Ag2BC2 in I4/mmm by optB86b-vdW => unit-cell volume (Z = 2) 124.6 Å³, volume per atom 12.46 Å³
Hf6Ti2Zr in P6/mmm by MACE-MPA-0 (machine-learned potential) => unit-cell volume (9 atoms) 192.0 Å³
F6KLiZr in P312 by PET-MAD-S 1.6 (machine-learned potential) => unit-cell volume (Z = 1) 143.3 Å³
Ge5Se7 in C2/m by r2SCAN => unit-cell volume (24 atoms) 584.0 Å³
L12 Cu3Pd in Pm-3m by r2SCAN => unit-cell volume (4 atoms) 49.51 Å³, volume per atom 12.38 Å³
InBiO3 in R-3 by PBEsol => unit-cell volume (hexagonal axes) 430.8 Å³, number of atoms in the cell 30
δ-gallium selenide in P63mc by MACE-MPA-0+D3(BJ) (machine-learned potential) => unit-cell volume 395.3 Å³, number of formula units Z 8, volume per atom 24.71 Å³
CoOs3Al4 in Im-3m by PBEsol => unit-cell volume (Z = 2) 208.5 Å³
defect chalcopyrite HgIn2Te4 by LDA => unit-cell volume (14 atoms) 464.0 Å³, volume per atom 33.14 Å³
LiPbCl3 in Pm by PBEsol => unit-cell volume (5 atoms) 142.7 Å³
CdTe2Zn in P-4m2 by PET-MAD-S 1.6 (machine-learned potential) => unit-cell volume 126.8 Å³, number of formula units Z 1
VZn2Al in P4/mmm by revTPSS => unit-cell volume 54.20 Å³, number of formula units Z 1
Al6W5 in Cmmm by r2SCAN => unit-cell volume 332.2 Å³, number of atoms in the cell 22
LaNiPdZn in R3m by PET-OMat-S (machine-learned potential) => unit-cell volume (hexagonal axes, 12 atoms) 235.3 Å³, volume per atom 19.61 Å³
F6FeNiRb in P312 by r2SCAN+U => unit-cell volume (Z = 1) 147.7 Å³
ordered Si0.5Sn0.5 in P-3m1 by SevenNet-l3i5 (machine-learned potential) => unit-cell volume 224.2 Å³, number of atoms in the cell 8, volume per atom 28.03 Å³
ordered Cd0.75Zn0.25Se in P-4m2 by r2SCAN => unit-cell volume (8 atoms) 217.7 Å³, volume per atom 27.21 Å³
NbO6RuSr2 in I4/m by PBE => unit-cell volume 256.2 Å³, number of atoms in the cell 20
Fe8Ga3InNi2 in Pm by PBEsol => unit-cell volume 167.3 Å³, number of formula units Z 1
Pt3Sn2 in Pnma by r2SCAN => unit-cell volume 374.6 Å³, number of atoms in the cell 20
3R-MoSSe by PET-OMat-S+D3(BJ) (machine-learned potential) => unit-cell volume (hexagonal axes, Z = 3) 166.4 Å³, volume per atom 18.49 Å³
Ba2MgO3 in Immm by mBEEF => unit-cell volume 205.5 Å³, number of atoms in the cell 12, volume per atom 17.13 Å³
wurtz-stannite Ag2CdS4Si by PBEsol => unit-cell volume (16 atoms) 344.4 Å³, volume per atom 21.52 Å³
C2Ta in P6/mmm by PET-OMAD-S (machine-learned potential) => unit-cell volume (3 atoms) 26.54 Å³, volume per atom 8.846 Å³
AlInO5Sr2 in P21/c by r2SCAN => unit-cell volume (36 atoms) 504.0 Å³
Ba2SrMgS4 in P2/m by LDA => unit-cell volume (8 atoms) 209.8 Å³, volume per atom 26.23 Å³
Al2Ca2S2Se3 in P-3m1 by LDA => unit-cell volume 213.5 Å³, number of formula units Z 1
MgZrAg in P63/mmc by LDA => unit-cell volume (6 atoms) 111.1 Å³
MgSnP2 in I-42d by r2SCANh => unit-cell volume 397.8 Å³, number of formula units Z 4
ScHfFe3Ga in P-3m1 by r2SCAN => unit-cell volume (Z = 2) 179.0 Å³
Ni5Ge3 in C2/c by PBEsol => unit-cell volume 383.8 Å³, number of atoms in the cell 32, volume per atom 11.99 Å³
hexagonal tungsten mononitride in P-6m2 by PET-OMAD-S (machine-learned potential) => unit-cell volume 20.21 Å³, number of atoms in the cell 2